crystal  symmetry  theory  maximum local magnetic moment [μ_B]  saturation magnetisation μ_0M_s [T]  energy of the lowest non-ferromagnetic order relative to the ferromagnetic state [meV per magnetic atom]
FeIrO3  P63/mmc  r2SCAN  3.52  0.00  -259